First-principles data

Crystal; Symmetry; Case; Method; Remark; Result
CrPaGe2O8; I-4m2; -; r2SCAN+U; -; "electrons per atom (filled shells, Cr 3d) 3.9; band centre from the valence band top (filled shells, Cr 3d) -2.08 eV; electrons per atom (filled shells, Pa 6d) 1.5; band centre from the valence band top (filled shells, Pa 6d) -3.61 eV; electrons per atom (filled shells, Pa 5f) 1.4; band centre from the valence band top (filled shells, Pa 5f) -2.31 eV"
Bi(HSeO3)(SeO3); Cc, no. 9; -; r2SCAN+D4; -; "shear modulus 18 GPa; Young's modulus 43 GPa"
hexagonal MnBi(10-10) with a cubic Cr(110) overlayer; -; -; r2SCAN+rVV10; -; "work of separation 2.16 J/m²; shortest distance across 2.76 Å; contact potential 0.21 eV"
KPrGeSe4; P21; -; r2SCAN+rVV10; -; "electron density of states mass 2.9 m_e; effective density of conduction states at 300 K 1.2e+20 per cm³; distance to the next conduction band 0.25 eV; hole mass 0.72 m_e; hole density of states mass 1.7 m_e; effective density of valence states at 300 K 5.5e+19 per cm³"
TiNi4Pt; F-43m, no. 216; -; r²SCAN; -; "Curie temperature 109 K; mean field temperature 178 K; Curie Weiss temperature 178 K; magnon bandwidth 465 meV"
BaLaAu2As2; P-3m1, no. 164; -; LDA; -; density of states within about 0.2 eV of the Fermi level 0.465 states/eV per atom
Sm2Ti2O5S2; I4/mmm, no. 139; hydrogen in an interstitial position, in the growth that favours it most; r2SCAN with HSE06 band edges; further charges may be stable; formation energy with Fermi level at valence band top (charge -1) 3.75 eV
Re6IrPd; P-6m2, no. 187; -; r²SCAN; -; "nearest neighbours (Re–Re) 2.65 Å; nearest neighbours (Re–Ir) 2.75 Å; nearest neighbours (Re–Pd) 2.75 Å"
Na2PdH4; I4/mmm, no. 139; -; HSE; -; energy of formation -0.33 eV/atom
Cs2Na2NpTe4; C2/m, no. 12; -; r2SCAN+rVV10; -; distance to the next valence band of its spin 0.00 eV
ZnBeTe2; P-4m2, no. 115; (112) surface plane; r2SCAN+rVV10; -; surface energy 0.49 J/m2
Ba2SrCaSe3S; C2/m; C2/m order with 50% unlike pairs; SevenNet-l3i5 (machine-learned potential); -; energy of formation -2.04 eV/atom
In2RuMoSe6; P2_1/c, no. 14; -; r2SCAN+rVV10; -; energy of formation -0.58 eV/atom
Ca3Mg7Zn4; C2/m; -; r²SCAN; -; "interband ε2 (3 eV) 5.5; interband ε2 (5 eV) 3.0"
K2CdI2Br2; Ama2, no. 40; -; r2SCAN+rVV10; -; "electrons per atom (filled shells, Br 4p) 5.7; band centre from the valence band top (filled shells, Br 4p) -1.30 eV"
Cd3Tl2Sb3; C2/m; -; r2SCAN + spin-orbit coupling; -; "valence spin splitting 0.00 meV; valence spin splitting coefficient α 0.00 eV Å; conduction spin splitting 0.00 meV; conduction spin splitting coefficient α 0.00 eV Å"
Li2TaNbO6; R3; Mn on Li's site, site 3a at 0 0 0; r2SCAN with HSE06 band edges; further charges may be stable; "zero phonon line (hole capture at charge +2) 2.70 eV; relaxation energy (hole capture at charge +2) 1.32 eV; mean phonon energy (hole capture at charge +2) 59 meV; lower bound on the Huang Rhys factor (hole capture at charge +2) 22.5; classical barrier to nonradiative capture (hole capture at charge +2) 0.36 eV; emission peak if radiative (hole capture at charge +2) 1.38 eV"
CuFeCr2O7; P1, no. 1; -; r2SCAN+U; -; "gap slope with pressure -18.8 meV/GPa; calculated gap slope with log volume 1.76 eV; calculated least direct gap slope with log volume -0.11 eV; log moment slope with log volume 0.01; hydrostatic bulk modulus 93.5 GPa"
Ta5Ge3; I4/mcm, no. 140; -; r²SCAN; -; "percent change of axes for 1 percent of volume (a) 0.32; percent change of axes for 1 percent of volume (c) 0.36"
Fe14ZnGa; Cmmm, no. 65; -; r²SCAN; -; "mean Bader basin volume (Fe) 11.8 Å³; mean Bader basin volume (Zn) 12.1 Å³; mean Bader basin volume (Ga) 13.2 Å³"
LaIrAl4Si2; P4/mmm; -; r²SCAN; -; "quadrupole coupling size (Al) 12.6 MHz; highest NQR line (Al) 3.39 MHz; field gradient's asymmetry (Si) 0.00"
W3TaRh2; Fmm2; -; BEEF-vdW; -; energy of formation 0.09 eV/atom
LaCd2ZnP3; Cmcm, no. 63; -; r2SCAN+rVV10; -; net moment 0.00 μB/atom
RbPu2F7; Cmmm; -; r²SCAN; -; "energy above hull 81 meV/atom; cohesive energy 5.20 eV/atom; density 5.88 g/cm³; formation energy with spin-orbit coupling -3.840 eV/atom"